{"formula": "Ag2CuSiSTe3", "sg": "Cm, No. 8", "xc": "PBEsol", "unit cell volume (16 atoms) [Å³]": 405.7, "volume per atom [Å³]": 25.36}
{"formula": "WS3 (tungsten sulfide)", "sg": "P4/nmm, No. 129", "xc": "PBEsol", "unit cell volume [Å³]": 231.8, "number of atoms in the cell": 8}
{"formula": "intermetallic CoNi5", "sg": "P2/m, No. 10", "xc": "r2SCAN", "unit cell volume [Å³]": 63.33, "number of atoms in the cell": 6, "volume per atom [Å³]": 10.55}
{"formula": "AgCd2GaSe4 (silver cadmium gallium selenide)", "sg": "Pm, No. 6", "xc": "r2SCAN+rVV10", "unit cell volume (Z = 1) [Å³]": 214.1}